First-principles data

Compound & Space group & measured & Functional & Remark & Result \\
\hline
Ag5Al2F12 & C2/m & - & DFT (r2SCAN) & - & isochoric heat capacity (50 K) 124 J/(mol K); isochoric heat capacity (100 K) 230 J/(mol K); isochoric heat capacity (200 K) 352 J/(mol K); isochoric heat capacity (298 K) 405 J/(mol K); isochoric heat capacity (600 K) 454 J/(mol K); isochoric heat capacity (1000 K) 466 J/(mol K) \\
Ba3Ca2Ag4 & C2/m & - & DFT (r2SCAN) & - & energy above hull 59 meV/atom; cohesive energy 2.62 eV/atom; states at Fermi level 0.71 per eV per atom; unenhanced Sommerfeld coefficient 15.12 mJ/(mol K²); density 4.79 g/cm³ \\
W2MoCr & Fm-3m & - & PBEsol+DMFT & doubtful: the k-mesh, or the interpolation on it, may be too coarse & electronic heat capacity coefficient γ 7.992 mJ/(mol K²) \\
TaTi2CN2 & Cm & - & PBEsol+DMFT & - & electronic heat capacity coefficient γ 16.224 mJ/(mol K²) \\
MnSi2 & Fm-3m & - & PBEsol+DMFT & - & electronic heat capacity coefficient γ 35.16 mJ/(mol K²) \\
Ni4Rh3 & I4/mmm & - & DFT (r2SCAN) & - & energy above hull 39 meV/atom; cohesive energy 4.95 eV/atom; states at Fermi level 0.99 per eV per atom; unenhanced Sommerfeld coefficient 16.38 mJ/(mol K²); density 10.6 g/cm³ \\
glassy TiO2–MgO (88 mol% TiO2, 12 mol% MgO) & - & - & r²SCAN+rVV10 & a learned potential made the glass & vibrational entropy at 300 K 2.03 k_B per atom; zero-point energy 74.6 meV/atom \\
glassy (PbO)0.575(Ga2O3)0.25(TeO2)0.175 & - & - & r²SCAN+rVV10 & a learned potential made the glass & vibrational entropy at 300 K 3.31 k_B per atom; zero-point energy 56.1 meV/atom \\
Hf2Co4P3 & P-62m & - & DFT (r2SCAN) & - & energy above hull 0.0 meV/atom; cohesive energy 5.59 eV/atom; states at Fermi level 0.36 per eV per atom; unenhanced Sommerfeld coefficient 7.65 mJ/(mol K²); density 10.16 g/cm³; formation energy with spin-orbit coupling -0.942 eV/atom \\
YMgInS4 & Imma & - & DFT (r2SCAN) & - & isochoric heat capacity (50 K) 39.2 J/(mol K); isochoric heat capacity (100 K) 93.8 J/(mol K); isochoric heat capacity (200 K) 144.2 J/(mol K); isochoric heat capacity (298 K) 159.6 J/(mol K); isochoric heat capacity (600 K) 170.8 J/(mol K); isochoric heat capacity (1000 K) 172.9 J/(mol K) \\
PbGe(PO4)2 & C2/c & - & DFT (r2SCAN) & - & vibrational entropy (50 K) 22 J/(mol K); vibrational entropy (100 K) 61 J/(mol K); vibrational entropy (200 K) 140 J/(mol K); vibrational entropy (298 K) 210 J/(mol K); vibrational entropy (600 K) 370 J/(mol K); vibrational entropy (1000 K) 509 J/(mol K) \\
LaCoPdSi2 & I-4m2 & - & DFT (r2SCAN) & - & energy above hull 15 meV/atom; cohesive energy 5.21 eV/atom; states at Fermi level 0.40 per eV per atom; unenhanced Sommerfeld coefficient 4.75 mJ/(mol K²); density 6.87 g/cm³ \\
ErH3 & Fm-3m & ErH3 (hexagonal, P-3c1): density 7.6 g/cm³ (approximate) & DFT (r2SCAN) & - & energy above hull 91 meV/atom; states at Fermi level 0.06 per eV per atom; unenhanced Sommerfeld coefficient 0.60 mJ/(mol K²); density 8.69 g/cm³ \\
La6BiAs2S3 & C2/m & - & r²SCAN+rVV10 & - & energy above hull 41 meV/atom; cohesive energy 5.65 eV/atom; states at Fermi level 0.39 per eV per atom; unenhanced Sommerfeld coefficient 11.0 mJ/(mol K²); density 6.27 g/cm³; formation energy with spin-orbit coupling -2.039 eV/atom \\
LiGeBO4 & I-4 & - & r²SCAN, harmonic, at constant volume & - & harmonic heat capacity at 298 K by r2SCAN 105.7 J/(mol K) \\
ZrTaP & Pnma & - & r²SCAN, harmonic, at constant volume & - & harmonic heat capacity at 298 K by r2SCAN 67.5 J/(mol K) \\